First-principles data

We ran PET-OMat-S (machine-learned potential) on Mn3Co2Ni7 in Pmmm (remark: without LO-TO splitting) and found that its highest phonon wavenumber at q = 0 (without LO–TO splitting) is 284 cm^-1. We ran DFT (r2SCAN) on La2RhPt intermetallic in Amm2 and found that its elastic constant C11 is 109 GPa, its elastic constant C12 is 79.6 GPa, its elastic constant C13 is 83.6 GPa, its elastic constant C22 is 122 GPa, its elastic constant C23 is 58.9 GPa and its elastic constant C33 is 106 GPa. When thulium ruthenium germanide (Tm3Ru2Ge3) in Cmcm is calculated with DFT (r2SCAN), the electron occupation of the 4p subshell per germanium atom is 2.9 and the centroid of the occupied Ge 4p PDOS (EF = 0) is -3.08 eV. We ran r2SCAN with HSE06 band edges on O substituting for As (O_As) in magnesium arsenide (MgAs4) in P41212 (8b lattice site, (x, y, z) = (0.02, 0.9, 0.13), growth limit where this defect forms most easily) and found that its defect formation energy at mid-gap is 3.15 eV. When sodium tetratitanate (Na2Ti4O9) in P-1 is calculated with hybrid DFT (HSE06), the calculated VBM–CBM gap is 4.95 eV. When LaN2O4SrTaZr in Pc is calculated with hybrid DFT (HSE06) (remark: without LO-TO splitting), the highest phonon wavenumber at q = 0 (without LO–TO splitting) is 953 cm^-1. We ran r2SCAN+rVV10 on C18H12N2O6 in P-1 and found that its ΔEf is -0.11 eV/atom. When R-3m NaHoS2(0001) on Cmc21 Cs2S3(110) is calculated with r2SCAN+rVV10, the work of separation is 0.468 J/m^2, the shortest interfacial contact distance is 2.75 angstrom and the potential step due to the interface dipole is -0.958 eV. When silver cobalt fluoride (AgCo2F6) in P-1 is calculated with r2SCAN+U, the energy above the convex hull is 38 meV per atom and the mass density is 4.91 g/cm3. We ran hybrid DFT (HSE06) on SCBO (SrCu2(BO3)2) in I-42m and found that its calculated Eg (direct) is 3.98 eV. We ran HISS on LaPo4Y3 in Pm-3m and found that its cell volume per atom is 32.7 Å^3/atom. When MoNi6In intermetallic in P4/mmm is calculated with DFT (r2SCAN), the intrinsic resistivity at 300 K is 45.6 μΩ cm.